First-principles data

Formula; Functional; Remark; Result
tetragonal Pt₂Si(101)/tetragonal LuPO₄(100); r2SCAN+rVV10 with HSE06 band edges; this method failed a lab check: a barrier's change between two metals on one substrate; "electron barrier 3.96 eV; hole barrier 4.33 eV"
cubic TiC(100)/rhombohedral MoS₂(0001); r2SCAN+rVV10 with HSE06 band edges; this method failed a lab check: a barrier's change between two metals on one substrate; "electron barrier 0.407 eV; hole barrier 1.00 eV"
trigonal NiTe₂(0001)/tetragonal ZnCN₂(110); r2SCAN+rVV10 with HSE06 band edges; this method failed a lab check: a barrier's change between two metals on one substrate; "electron barrier 3.05 eV; hole barrier 1.87 eV"
tetragonal Fe₂B(101)/triclinic Mg₂V₂O₇(010); r2SCAN+rVV10 with HSE06 band edges; this method failed a lab check: a barrier's change between two metals on one substrate; "electron barrier 0.596 eV; hole barrier 3.63 eV"
tetragonal ZrAl₃(001)/trigonal CaZn₂As₂(101̄1); r2SCAN+rVV10 with HSE06 band edges; this method failed a lab check: a barrier's change between two metals on one substrate; "electron barrier 0.66 eV; hole barrier 0.55 eV"
cubic CoSi(111)/rhombohedral MgAl₂Se₄(0001); r2SCAN+rVV10 with HSE06 band edges; this method failed a lab check: a barrier's change between two metals on one substrate; "electron barrier 0.632 eV; hole barrier 1.33 eV"
Hf₃Si₂/Si(001) interface, with H segregation; r2SCAN with HSE06 band edges; this method failed its lab check; "electron barrier 0.23 eV; hole barrier 0.89 eV"
Ni5Ga3 on InP(110); r2SCAN with HSE06 band edges; this method failed its lab check; "electron barrier 0.34 eV; hole barrier 0.99 eV"
Gd₃Si₅/Si(001) interface, with Sr segregation; r2SCAN with HSE06 band edges; "this method failed its lab check; 4f levels left out"; "electron barrier 0.28 eV; hole barrier 0.84 eV"
cubic RuAl(100)/tetragonal LaCuOS(001); r2SCAN+rVV10 with HSE06 band edges; this method failed a lab check: a barrier's change between two metals on one substrate; "electron barrier 1.43 eV; hole barrier 1.42 eV"
monoclinic NbSb₂(001)/cubic SrTiO₃(100); r2SCAN+rVV10 with HSE06 band edges; this method failed a lab check: a barrier's change between two metals on one substrate; "electron barrier 0.18 eV; hole barrier 3.15 eV"
MoP/β-Ga₂O₃(100) interface; r2SCAN with HSE06 band edges; this method failed its lab check; "electron barrier 1.30 eV; hole barrier 2.88 eV"
cubic Au(110)/cubic Y₂Ti₂O₇(110); r2SCAN+rVV10 with HSE06 band edges; this method failed a lab check: a barrier's change between two metals on one substrate; "electron barrier 1.47 eV; hole barrier 3.03 eV"
YS/Si(111) interface; r2SCAN with HSE06 band edges; this method failed its lab check; "electron barrier 0.35 eV; hole barrier 0.77 eV"
interface between Al₃Sc(111) and shcherbinaite-structured V₂O₅(001); r2SCAN+rVV10 with HSE06 band edges; the interface didn't stay intact; electron barrier 0.32 eV
ML PtS₂ in contact with NiTe₂; r2SCAN+rVV10 with HSE06 band edges; this method failed a lab check: a barrier's change between two contacts, against spectra; "electron barrier 0.681 eV; hole barrier 1.969 eV"